Simulation summary

HgCl2 in Pnma, orthorhombic by r2SCAN+rVV10 => formation energy from the elements -0.84 eV per atom; vs lab value: formation enthalpy -230.1 kJ/mol (orthorhombic, 298 K)
V4CuGaC2 in P-6m2 by DFT-r2SCAN => shear modulus μ 98.8 GPa, Young's modulus 253 GPa, Poisson's ratio 0.28, density 6.50 g/cc, bulk modulus (K) 191 GPa, universal anisotropy factor A_U 0.03
Mg7Al10 in R-3m, rhombohedral by DFT-r2SCAN => DOS at E_F 0.36 per eV per atom
Ba2Ag2NpS5 in C2/m, monoclinic by r2SCAN+rVV10 => Ag RMS displacement per axis at 298 K 0.131 Å, Ba RMS displacement per axis at 298 K 0.105 Å, Np RMS displacement per axis at 298 K 0.084 Å, S RMS displacement per axis at 298 K 0.102 Å
HgIn in R-3m, rhombohedral by DFT-r2SCAN => F_vib including zero-point energy at 50 K 7 meV/atom, F_vib including zero-point energy at 100 K -7 meV/atom, F_vib including zero-point energy at 200 K -52 meV/atom, F_vib including zero-point energy at 298 K -109 meV/atom, F_vib including zero-point energy at 600 K -329 meV/atom, F_vib including zero-point energy at 1000 K -680 meV/atom
ordered Mg0.5Cd0.5S in P3m1, trigonal, at 300 kelvin by DFT-r2SCAN => phonon frequency below which 50% of the heat is carried for a grain size of 100 nm 83 1/cm, phonon frequency below which 90% of the heat is carried for a grain size of 100 nm 155 1/cm
BaSrCuSi3 in Fmmm by DFT-r2SCAN => per-atom electron population of the occupied Ba(5p) states 6.0, centre of gravity of the occupied Ba 5p states with respect to the Fermi energy -13.34 eV, per-atom electron population of the occupied Cu(3d) states 9.8, centre of gravity of the occupied Cu 3d states with respect to the Fermi energy -3.20 eV, per-atom electron population of the occupied Si(3p) states 3.5, centre of gravity of the occupied Si 3p states with respect to the Fermi energy -2.58 eV
In2Ga2P2SbAs in P2, monoclinic by BLYP => V/N 28.5 Å³ per atom
ordered Ta1.5Nb0.5W in P4/mmm, tetragonal by SG4 => theoretical band gap 0.00 eV
ZrAgZn in P-6m2, hexagonal by DFT-r2SCAN => V_zz at the Zn nucleus 6.16 ×10²¹ V/m², EFG asymmetry (Zn) 0.00, magnitude of e²qQ/h at the Zn site 18.2 MHz, highest nuclear quadrupole resonance frequency of zinc 5.45 MHz
Ca3Fe3(AsO4)4 in P21/c, monoclinic by DFT-HSE06 => largest absolute integrated magnetization in any Fe atomic sphere 3.43 μ_B
KLi2ScCl6 in R3 by DFT-r2SCAN => per-atom electron population of the occupied K(3p) states 6.0, DOS-weighted average of E − E_VBM over occupied K 3p states -10.92 eV, per-atom electron population of the occupied Sc(3d) states 1.5, per-atom electron population of the occupied Cl(3p) states 5.6, DOS-weighted average of E − E_VBM over occupied Cl 3p states -1.14 eV
Sc3ZrN4 in Cmmm by DFT-r2SCAN => (1/ρ)(dρ/dT) at room temperature 0.52 % per K, electrical resistivity at 77 K 0.39 uOhm cm, 8 nm wire resistivity at room temperature along the best of three axes 26 uOhm cm, current-weighted carrier mean free path ℓ (300 K) 16 nm, transport relaxation time τ_tr (Drude model, 300 K) 17 fs, κ_el at room temperature from the Wiedemann–Franz relation 66 W/m-K
PuHBrCl in R3m, rhombohedral by r2SCAN+rVV10 shifted to the HSE06 gap => n(E ⊥ c) at 589 nm 2.05, refractive index along the c axis at 589 nm 1.94
GaSCl in Amm2, -0.75% biaxial strain in the (001) plane by r2SCAN+D3(BJ) => hole eff. mass (directional harmonic avg.) 1.586 m₀, E(ε) − E(0) 0.930 meV/atom, average in-plane stress (tensile positive) -0.594 GPa
CsTiP2O7 in P21/c by r2SCAN+U => paramagnetic Curie–Weiss temperature 1.0 K
Li2FeTeO6 in P1, triclinic by r2SCAN+U shifted to the HSE06 gap => theoretical energy difference ΔE (absorption onset minus band gap) 0.10 eV, photon energy at which the direct absorption coefficient reaches 10 μm⁻¹ 1.80 eV, linear absorption coefficient (direct transitions, 589 nm) 32 per μm, limiting efficiency of a 0.5-micrometre-thick solar cell based on the direct absorption spectrum 28.3 %
Cu2MgSiSeS3 in Cm by DFT-r2SCAN => formation energy from the elements -0.80 eV per atom
Mg3Pd3Zn2 in Immm by DFT-r2SCAN => elastic tensor component C11 124 GPa, elastic tensor component C12 96.1 GPa, elastic tensor component C13 87.1 GPa, elastic tensor component C22 141 GPa, elastic tensor component C23 66.8 GPa, elastic tensor component C33 153 GPa
NaLiIn2I4 in P2/m, monoclinic by r2SCAN+rVV10 => hole effective mass m_h* normal to the (001) plane 0.26 m₀, m_h* along b 1.1 m₀, hole effective mass along the a axis 1.1 m₀
CaNi2Rh3 in P6/mmm by DFT-r2SCAN => 400–700 nm absorption cross section per volume of a sphere in water in the small-particle limit 12 μm²/μm³, 700–1350 nm absorption cross section per volume of a sphere in water in the small-particle limit 3.1 μm²/μm³
MgZnGe2O6 in C2/c, monoclinic, at 300 kelvin by DFT-r2SCAN => 3rd-order/2nd-order force ratio in percent for thermal displacements with classical statistics 15, percentage share of four-phonon interactions in the scattering of heat-conducting phonons 10, percentage of κ_lat carried by phonon coherences 8
χ-phase Hf5Re24 by DFT-r2SCAN => Drude plasma energy ħΩ_p 1.74 eV, root-mean-square Fermi velocity 1.52 ×10⁵ m/s, ρλ 26.6 ×10⁻¹⁶ Ω m²
Al0.875In0.125N/Ga0.4375Al0.5625N interface, coherently strained to (0001)-oriented AlN by HSE06 with spin–orbit coupling => conduction band lineup (Ga0.4375Al0.5625N measured from Al0.875In0.125N) 0.109 eV, theoretical energy gap of Al0.875In0.125N 4.462 eV, theoretical energy gap of Ga0.4375Al0.5625N 4.539 eV